First-principles data

- ScSiTe3 [R-3]: vdW-DF3-opt2 conventional cell volume (hexagonal axes, Z = 6) 896.1 Å³
- Be3ZnSe4 [P-43m]: GGA-PBEsol cell volume V (Z = 1) 145.6 Å³, volume per atom 18.20 Å³